Q: What does r2SCAN+U give for Fe1 O6 Ru1 Sr1 (P312, #149)?
A: The volume is 13.1 Å³ per atom.

Task: estimate the r2SCAN with HSE06 band edges result for interstitial H in Zr3TiO8 (I-42m) (in the growth that favours it most).
Answer: formation energy with Fermi level at valence band top (charge +1) -1.76 eV and formation energy with Fermi level at valence band top (charge -1) 6.24 eV

Q: What does r2SCAN+rVV10 and r2SCAN give for Ge1 Se6 Si2 (C2/c, #15)?
A: The electron Frohlich coupling is 0.660, the electron polaron binding is 21 meV, the electron polaron mass is 0.59 m_e and the mean longitudinal polar phonon is 31 meV.

Q: What does r²SCAN give for an O–Ge defect pair (O_i–Ge_Y) in cubic yttrium(III) oxide (Ia-3, #206) (remark: the host may rearrange around Ge_Y–O_i(+3))?
A: The transition level above valence band (+3/+2) is -0.38 eV.

Q: What does r2SCAN+rVV10 give for Ca1 Cd1 K2 Sb2 (P-4m2, #115)?
A: The quadrupole coupling size (Sb) is 344 MHz and the highest NQR line (Sb) is 95.8 MHz.

Task: estimate the r²SCAN result for Cr4 Cu1 Hg1 S8 (F-43m, #216).
Answer: plasma frequency 1.43 eV, rms Fermi velocity 1.87 ×10⁵ m/s, resistivity times mean free path 47.8 ×10⁻¹⁶ Ω m² and spin polarisation of current 96 %

Task: estimate the r²SCAN result for wurtzite gallium(III) phosphide (P63mc, #186) (+3% equibiaxial strain in (11-20), other strain components zero).
Answer: mean distance to the nearest neighbour 2.392 Å, shortest distance from P to its first shell of neighbours 2.392 Å and longest distance from P to its first shell of neighbours 2.431 Å

Task: estimate the r²SCAN result for TiNi9Si2 (P4/mmm).
Answer: energy of formation -0.44 eV per atom

Q: What does r²SCAN give for Cu1 Sb1 Sn1 (F-43m, #216)?
A: The lattice constant a is 6.516 Å, the density is 7.300 g/cm³, the mean distance to the nearest neighbour is 2.821 Å and the mean distance from Cu to its 8 nearest neighbours is 2.821 Å.

Q: What does r2SCAN+U give for Cu3 O12 V4 Y1 (C2/m, #12)?
A: The absorption of a small sphere in water (400 to 700 nm) is 10 μm²/μm³ and the absorption of a small sphere in water (700 to 1350 nm) is 7.5 μm²/μm³.

Task: estimate the r²SCAN result for ZrIrIn2 (Cmcm).
Answer: states at the Fermi level 0.22 per eV per atom

Task: estimate the r2SCAN+rVV10 with HSE06 band edges result for Co2Si(001) on a MoO3(100) substrate (remark: this method failed a lab check: a barrier's change between two metals on one substrate).
Answer: electron barrier 0.23 eV and hole barrier 2.97 eV

Q: What does r2SCAN0 give for InGa3P3As (R3m) (-1.5% biaxial strain in the (0001) plane)?
A: The theoretical smallest direct gap is 2.120 eV.

Task: estimate the r²SCAN result for diantimony trioxide (Sb2O3) (P21/c, #14).
Answer: energy above hull 18 meV/atom, cohesive energy 4.11 eV/atom, density 5.30 g/cm³ and formation energy with spin-orbit coupling -1.374 eV/atom
Experimentally, Sb2O3 (phase not stated) has a cohesive energy of 4.14 eV per atom (heats of formation) and a density of 5.76 g/cm³. Experimentally, Sb4O6 (solid I) has a formation enthalpy of -1417.1 kJ/mol (298 K).

Q: What does HSE give for Ir1 P1 Pt1 (F-43m, #216)?
A: The theoretical band gap is 0.00 eV.

Task: estimate the r²SCAN result for Ti3CuZn2 (P4/mmm).
Answer: mean interband ε2 from 800 to 2500 nm 28

Task: estimate the r2SCAN shifted to the HSE06 gap result for Ba3TiO5 (I4/mcm).
Answer: refractive index at 589 nm (across c) 1.98 and refractive index at 589 nm (along c) 2.00

Task: estimate the r²SCAN result for Ge1 La1 Pt1 (P63/mmc, #194).
Answer: mean energy of a set of vacancies 1.82 eV

Q: What does r²SCAN give for Ca1 Ga2 Rh1 Zn1 (I-4m2, #119)?
A: The nearest neighbours (Rh–Ga) is 2.50 Å, the nearest neighbours (Zn–Ga) is 2.50 Å and the nearest neighbours (Ca–Ga) is 3.18 Å.

Task: estimate the r²SCAN result for ScGe2 (Cmcm).
Answer: lowest optical phonon at the zone centre (negative if imaginary) 86.18 cm⁻¹

Q: What does HSE06 + spin-orbit coupling give for conduction-band electrons in titanium(IV) carbonate (Ti(CO3)2) (P21/c, #14)?
A: The highest power factor over relaxation time (300 K) is 4.0 ×10¹⁰ W/(m K² s), the highest power factor over relaxation time (600 K) is 11 ×10¹⁰ W/(m K² s) and the highest power factor over relaxation time (900 K) is 19 ×10¹⁰ W/(m K² s).

Task: estimate the GGA-PBEsol result for S1 Te1 Zn2 (P3m1, #156) (remark: without LO-TO splitting).
Answer: top optical phonon 326 cm⁻¹

Task: estimate the r2SCAN+rVV10 result for As1 Ba1 (P-62m, #189).
Answer: bulk over shear modulus 2.09, longitudinal sound speed 3.55 km/s, transverse sound speed 1.92 km/s, mean sound speed 2.14 km/s, Debye temperature 193 K and minimum lattice thermal conductivity 0.38 W/(m K)

Q: What does r2SCAN+rVV10 give for Ba2 Ir1 Ru1 Si2 (P-4m2, #115)?
A: The mean Bader charge (Ba) is 1.04 e, the mean Bader charge (Ru) is -0.88 e, the mean Bader charge (Ir) is -1.73 e and the mean Bader charge (Si) is 0.27 e.

Task: estimate the r²SCAN result for a neutral Mo vacancy (V_Mo) in Ba1 Bi2 Mo4 O16 (C2/c, #15) (Wyckoff site 8f, x = 0.0, y = 0.26, z = 0.85, Mo-rich chemical potential).
Answer: unrelaxed formation energy 17.27 eV and change of net moment 2 μB

Q: What does GGA-PBEsol give for NaLi2LaP2 (P-3m1)?
A: The lowest optical phonon at the zone centre (negative if imaginary) is 117.2 cm⁻¹.

Task: estimate the r²SCAN result for Co5 Nb3 (Cmmm, #65).
Answer: absorption of a small sphere in water (400 to 700 nm) 8.4 μm²/μm³ and absorption of a small sphere in water (700 to 1350 nm) 3.5 μm²/μm³

Task: estimate the r2SCAN+rVV10 with HSE06 band edges result for a hexagonal CuAlO2(10-10)/Cu2ZnSnS4(100) heterostructure.
Answer: valence offset (film less substrate) -0.22 eV and conduction offset (film less substrate) 1.96 eV

Task: estimate the r2SCAN+rVV10 result for ScGeTe4 (Cmc21).
Answer: field gradient Vzz (Sc) -0.89 ×10²¹ V/m², field gradient's asymmetry (Sc) 0.08, quadrupole coupling size (Sc) 4.72 MHz, highest NQR line (Sc) 1.01 MHz, field gradient Vzz (Ge) -5.66 ×10²¹ V/m² and field gradient's asymmetry (Ge) 0.08

Task: estimate the r²SCAN result for ScPd4Au3 (I4/mmm).
Answer: bulk modulus 160 GPa

Task: estimate the r2SCAN with HSE06 band edges result for Be-site Fe (Fe_Be) in Be1 C1 N2 (I-4m2, #119) (reservoirs: phases into which the host would decompose) (remark: further charges may be stable).
Answer: formation energy with Fermi level at valence band top (charge +1) -0.17 eV, formation energy with Fermi level at valence band top (charge 0) 1.11 eV, formation energy with Fermi level at valence band top (charge -1) 4.54 eV, formation energy with Fermi level at valence band top (charge -2) 9.27 eV and formation energy with Fermi level at valence band top (charge -3) 14.10 eV

Task: estimate the HSE result for Cs3 O7 Pu2 (I4/mmm, #139).
Answer: theoretical band gap 0.00 eV